First-principles data

Within r²SCAN+SOC, trigonal Al₈LaMg₃ [P3m1] is found to have a unit-cell volume (Z = 1) of 234.2 Å³.
Within PET-OMat-S (machine-learned potential), tetragonal Al₃PSb₂ [I4̄m2] is found to have a unit-cell volume of 321.4 Å³ and a number of formula units Z of 2.
TaGa3 [I4/mmm] was studied in DFT (PBEsol), where its unit-cell volume (8 atoms) equals 123.2 Å³.
tetragonal FeSrCO₂ [P4/mmm] was studied in PET-OMat-S (machine-learned potential), where its unit-cell volume (5 atoms) equals 63.24 Å³.
RbAcS2 [R-3m] was studied in r²SCAN+rVV10, where its unit-cell volume (hexagonal axes, Z = 3) equals 389.8 Å³.
tetragonal SnHfSr₂O₆ [I4/m] was studied in rSCAN, where its unit-cell volume equals 267.8 Å³ and its number of formula units Z equals 2.
monoclinic RbBrClF [Cm] was studied in r²SCAN+rVV10, where its unit-cell volume equals 237.2 Å³ and its number of atoms in the cell equals 8.
Within DFT (r2SCAN), monoclinic Cd₂Mg₃O₅ [P2/m] is found to have a unit-cell volume of 888.0 Å³ and a number of formula units Z of 8.
ZrSc7As4 [I-42m] was studied in DFT (PBEsol), where its unit-cell volume (Z = 2) equals 463.2 Å³.
Within PBE+D3(BJ), orthorhombic SnMg₃O₄ [Cmmm] is found to have a unit-cell volume of 184.1 Å³ and a number of atoms in the cell of 16.
triclinic Sn₄Al₂O₁₁ [P1̄] was studied in r²SCAN+rVV10, where its unit-cell volume equals 210.5 Å³ and its number of formula units Z equals 1.
tetragonal TaZrC₂ [P4/mmm] was studied in DFT (PBEsol), where its unit-cell volume equals 46.90 Å³, its number of formula units Z equals 1 and its volume per atom equals 11.73 Å³.